Rb₂TeI₆ [Fm3̄m, cubic]
functional: GGA-PBEsol
heat of formation: -0.8 eV atom⁻¹

KAuSe [Cmcm], electrons
functional: r2SCAN+SOC
thermopower at 900 K for a doping level of 1e+18 cm⁻³: -634 μV/K
thermopower at 900 K for a doping level of 1e+19 cm⁻³: -437 μV/K
thermopower at 900 K for a doping level of 1e+20 cm⁻³: -250 μV/K
thermopower at 900 K for a doping level of 1e+21 cm⁻³: -132 μV/K

BaMn₂FeH₈ [P3̄, trigonal]
functional: r²SCAN
nearest-neighbour bond length d(Fe–H): 1.58 Å
nearest-neighbour bond length d(Mn–H): 1.87 Å
nearest-neighbour bond length d(Ba–H): 2.75 Å

YZr2N3 [I4/mmm]
functional: r²SCAN
computed band gap: 0.0 eV

chalcopyrite ZnSnSb₂, +1.5% biaxial strain in the (110) plane
functional: r²SCAN
min. optical phonon freq. at Γ (imag. as negative): 51.23 1/cm

Mg₄In₃Ga₂ [C2/m, monoclinic]
functional: r²SCAN
interband imaginary permittivity ε″ at 3 eV: 10
interband imaginary permittivity ε″ at 5 eV: 2.0

Ce₃UO₈ [R3̄m, rhombohedral]
functional: r2SCAN+U
interband imaginary permittivity ε″ at 3 eV: 3.4
interband imaginary permittivity ε″ at 5 eV: 3.9

ZnSc₂S₄ [Fd3̄m, cubic]
functional: rev-vdW-DF2
V/N: 21 Å3/atom

Ba4SrAg5 [P4/mmm]
functional: r²SCAN
mean Bader effective charge QB of Ba: 1.13 e
mean Bader effective charge QB of Sr: 1.30 e
mean Bader effective charge QB of Ag: -1.16 e

Ag₂IrBr₆ [R3̄, rhombohedral]
functional: rVV10
density of states N(E) averaged over approximately EF ± 0.4 eV: 0.797 states/eV per atom

C₂O₂Cl₂ [Pbca, orthorhombic]
functional: r2SCAN+rVV10
electric field gradient Vzz at C: -3.36 ×10²¹ V/m²
asymmetry parameter η of the C EFG tensor: 0.84
electric field gradient Vzz at O: -15.5 ×10²¹ V/m²
asymmetry parameter η of the O EFG tensor: 0.42
O quadrupolar coupling constant CQ (absolute value): 9.58 MHz
O NQR frequency ν_NQR (highest line): 2.78 MHz

ZnBeTe₂ [I4̄2d, tetragonal]
functional: r²SCAN
TDDFT reflectance at 58.4 nm: 3.5 %
TDDFT reflectance at 30.4 nm: 0.04 %
TDDFT absorption depth at 58.4 nm: 36.6 nm
TDDFT absorption depth at 30.4 nm: 66.5 nm

cubic Si(100)/cubic SrZrO₃(100) interface
functional: r2SCAN+rVV10 with HSE06 band edges
VBO (Si relative to SrZrO₃): 3.29 eV
CBO (Si relative to SrZrO₃): -0.447 eV

Cs₃CdCl₅ [I4/mcm, tetragonal]
functional: r2SCAN+rVV10
in-plane electron effective mass m*ab: 0.59 m₀
c-axis electron effective mass: 0.53 m₀

BaSn₂S₃ [P2₁/m, monoclinic]
functional: r2SCAN+SOC
thermopower S (undoped, T = 900 K): -98 μV/K

Ti3Nb2B6 [Cmmm]
functional: r²SCAN
interband imaginary permittivity ε″ at 0.5 eV: 39
interband imaginary permittivity ε″ at 0.75 eV: 29
interband imaginary permittivity ε″ at 1 eV: 23
interband imaginary permittivity ε″ at 1.25 eV: 22
interband imaginary permittivity ε″ at 1.5 eV: 22
interband imaginary permittivity ε″ at 2 eV: 21

wurtzite-stannite Cu₂MgSiS₄
functional: optB86b-vdW
heat of formation: -0.8 eV atom⁻¹

BaSrMgAsP [Cmc2₁, orthorhombic]
functional: r2SCAN+rVV10
Sr quadrupolar coupling constant CQ (absolute value): 47.1 MHz
Sr NQR frequency ν_NQR (highest line): 7.78 MHz
electric field gradient Vzz at Mg: -0.70 ×10²¹ V/m²
asymmetry parameter η of the Mg EFG tensor: 0.69
Mg quadrupolar coupling constant CQ (absolute value): 3.39 MHz
Mg NQR frequency ν_NQR (highest line): 0.943 MHz

amorphous Ga2O3, Au on Ga's site
functional: HSE
remark: this method failed its lab check; a learned potential made the glass
standard deviation of the (+1/0) charge transition level above the VBM across sites: 0.16 eV
standard deviation of the (0/-1) charge transition level above the VBM across sites: 0.20 eV
standard deviation of the (-1/-2) charge transition level above the VBM across sites: 0.20 eV
standard deviation of the (0/-2) charge transition level above the VBM across sites: 0.19 eV

MoAu2 [P6/mmm]
functional: EAM (force field)
elastic stiffness constant C44: 26.49 GPa
Hill-averaged Poisson ratio: 0.388
polycrystalline longitudinal elastic wave velocity vl: 3.898 km/s
polycrystalline transverse sound velocity: 1.670 km/s
θD from elastic constants: 216.6 K

TlCl [Cmcm, orthorhombic]
functional: r2SCAN+rVV10 and r2SCAN
electron–LO-phonon coupling constant αe: 2.32
electron polaron binding energy: 51 meV
electron polaron effective mass: 0.54 m₀
hole Fröhlich coupling constant: 2.90
polaron binding energy Ep (holes): 65 meV
hole-polaron mass m_pol: 0.96 m₀

Nd₃FeO₆ [Cmc2₁, orthorhombic]
functional: r2SCAN+U
mean Bader effective charge QB of Nd: 2.19 e
mean Bader effective charge QB of Fe: 1.73 e
mean Bader effective charge QB of O: -1.39 e

(101̄2)-oriented Fe₅Si surface [P3̄m1, trigonal]
functional: r²SCAN
surface energy σ: 2.4 J/m²

AgGa(SeO₄)₂ [P3̄, trigonal]
functional: r²SCAN
occupation n_4d per Ag atom: 10
Ag 4d-band center vs. VBM (occupied states): -0.64 eV
occupation n_4s per Ga atom: 0.5
Ga 4s-band center vs. VBM (occupied states): -7.91 eV
occupation n_4p per Ga atom: 0.8
Ga 4p-band center vs. VBM (occupied states): -5.96 eV

TiN(001) on a Ta₂O₅(111) substrate
functional: r2SCAN+rVV10
separation between the metal and substrate slabs: 1.88 Å

Rb3Fe2Cl9 [P-3m1]
functional: HSE
computed lowest direct bandgap: 3.01 eV

Rb₂BiInTe₄ [I4̄2m, tetragonal]
functional: r2SCAN+rVV10
E_hull: 51 meV atom⁻¹
cohesive energy: 2.87 eV atom⁻¹
calculated density: 5.61 g/cm³
DFT+SOC formation energy: -0.737 eV atom⁻¹

Cu₃(TeO₃)Cl₃ [P1̄, triclinic]
functional: r²SCAN
splitting between the top valence band and the next same-spin band: 0.00 eV

Sc8Cu2Ag [C2/m]
functional: r²SCAN
heat of formation: -0.1 eV atom⁻¹

BaSrOTe [Cmcm]
functional: r2SCAN+rVV10
computed lowest direct energy gap with spin–orbit effects: 2.45 eV

columbite-type MgV₂O₆, Al at the Mg position
functional: r2SCAN with HSE06 band edges
remark: further charges may be stable
(0/+) thermodynamic transition level above the valence band edge: 2.88 eV
(0/+) thermodynamic transition level below the conduction band edge: 0.68 eV

Sr₂LaZn₂ [P4/mbm, tetragonal]
functional: r²SCAN
minimum Zn–Zn interatomic distance: 2.51 Å
nearest-neighbour bond length d(La–Zn): 3.15 Å
nearest-neighbour bond length d(Sr–Zn): 3.51 Å